Simulation summary

MnNbZn4 (F-43m), on the lattice of TiNbZn4 / r2SCAN meta-GGA / mean distance to the nearest neighbour: 2.642 Å / mean distance from the Mn site to its 16 nearest neighbours: 2.965 Å
BaCu2O3 (Cmmm), +1% biaxial strain in the (001) plane, other dimensions held / r2SCAN meta-GGA / mean distance to the nearest neighbour: 2.043 Å / shortest distance from Ba to its first shell of neighbours: 2.796 Å / longest distance from Ba to its first shell of neighbours: 2.824 Å
(001)-oriented scheelite-type lithium scandium tetrafluoride surface, 12.5 Å film / HSE06 hybrid DFT / mean distance to the nearest neighbour: 1.915 Å / distance between the film's outermost nuclei: 11.95 Å / shortest distance between two atoms: 1.872 Å
As2SSe2 (R-3m), sheet, 1 layer / HSE06+D3 / mean distance to the nearest neighbour: 2.602 Å / height between the outermost atoms: 6.193 Å / lattice constant a: 3.685 Å
Ti6PtAl2 (P-62m), on the lattice of Hf6PtAl2 / r2SCAN meta-GGA / mean distance to the nearest neighbour: 2.811 Å / mean distance from the Ti site to its first shell of neighbours: 3.119 Å
Sc3Ti3P2As3Sb (Cm), on the lattice of Y3Sc3P2As3Sb / DFT (PBEsol) / mean distance to the nearest neighbour: 2.651 Å / mean distance from the Ti site to its 6 nearest neighbours: 2.785 Å
SrCa4Mg (P4/mmm), (110) surface, 8.5 Å film / r2SCAN meta-GGA / mean distance to the nearest neighbour: 3.629 Å / distance between the film's outermost nuclei: 6.138 Å / shortest distance between two atoms: 3.351 Å
Pb2O3 (P21/c), +3% uniaxial strain along [100], other dimensions held / r2SCAN meta-GGA / mean distance to the nearest neighbour: 2.192 Å / shortest distance from Pb to its first shell of neighbours: 2.133 Å / longest distance from Pb to its first shell of neighbours: 3.166 Å